First-principles data

I1 In1 in Cmcm by GGA-PBEsol => static dielectric constant 40.7 [lab value: static permittivity = 26 (orthorhombic, 298 K)]
As1 Cr1 F1 Mn1 in Pmmn by r2SCAN+rVV10 => magnetic moment 0.02 μB/atom
Ag1 Al2 Sb1 Te2 in I4̄m2, carriers: holes by a model fitted to full electron-phonon transport (PBEsol, on bands fitted to HSE06's, with spin-orbit coupling) (remark: not converged) => best power factor with holes, as a mean over directions, by a model fitted to full matrix elements 13 μW/(cm K²)
Ga1 Mn1 Ni4 in C2/m by r²SCAN => quadrupole coupling size (Ga) 1.13 MHz, highest NQR line (Ga) 0.568 MHz
Mg2 Sc1 Zn1(110) in P4mm, 17.8 Å film by r²SCAN => work function 3.57 eV
As4 Os1 in C2/m, temperature: 300, mass of: Os, mass: 55.8 by Boltzmann equation in r2SCAN, with Os's mass set to 55.8 => mean lattice thermal conductivity at 300 K by the Boltzmann equation in r2SCAN, with one element's mass changed 29.52 W/(m K), lattice thermal conductivity in its best direction at 300 K by the Boltzmann equation in r2SCAN, with one element's mass changed 32.78 W/(m K), lattice thermal conductivity in its worst direction at 300 K by the Boltzmann equation in r2SCAN, with one element's mass changed 23.16 W/(m K), ratio of the best direction's lattice thermal conductivity to the worst's at 300 K by the Boltzmann equation in r2SCAN, with one element's mass changed 1.42, mean lattice thermal conductivity with one isotope of each element at 300 K by the Boltzmann equation in r2SCAN, with one element's mass changed 29.57 W/(m K), mean width of the phonons, as a share of their frequency, at 300 K by the Boltzmann equation in r2SCAN, with one element's mass changed 0.30 %
CsCuCdS2 in Cmme by r2SCAN+rVV10 => energy above hull 2 meV/atom, cohesive energy 3.36 eV/atom, density 4.71 g/cm³
Ag1 In3 La1 Pt2 Y2 in Amm2 by r²SCAN => mean Bader charge (La) 1.47 e, mean Bader charge (Y) 1.73 e, mean Bader charge (Pt) -1.79 e, mean Bader charge (Ag) -0.87 e, mean Bader charge (In) -0.16 e
Be1 Li2 Se4 Si1 in I4̄ by r²SCAN => volume 21.1 Å³/atom
Ni1 Rh3 V2 in Cmmm by r²SCAN => elastic constant (C44) 136 GPa, elastic constant (C55) 149 GPa, elastic constant (C66) 180 GPa
Ag1 Cl2 Li1 in I4̄2d by GGA-PBEsol => volume 22.5 Å³/atom
Ba1 Sr1 in P6̄m2 by HSEsol => calculated band gap 0.00 eV
B4 Mg1 Mn2 W1 in Pmmm, on the lattice of MgCrMn2B4 by PBEsol+DMFT => largest lasting moment of a d shell in the paramagnet 0.485 μB, largest instantaneous moment of a d shell 1.929 μB, mass enhancement of the quasiparticles 1.536
NaDySe2 in R-3m, Br on Se's site, in the growth that favours it most by r2SCAN+rVV10 with HSE06 band edges => formation energy with Fermi level at valence band top (charge +1) -1.75 eV, formation energy with Fermi level at valence band top (charge 0) 0.83 eV
Hf1 O6 V2 in C2/m by r2SCAN+U => electron density of states mass 6.9 m_e, effective density of conduction states at 300 K 4.5e+20 per cm³, distance to the next conduction band of its spin 0.05 eV, hole mass 5.6 m_e, hole density of states mass 8.7 m_e, effective density of valence states at 300 K 6.4e+20 per cm³
Ba3PdSn2O9 in P-3m1 by r²SCAN => mean Bader charge (Ba) 1.59 e, mean Bader charge (Pd) 1.52 e, mean Bader charge (Sn) 2.59 e, mean Bader charge (O) -1.27 e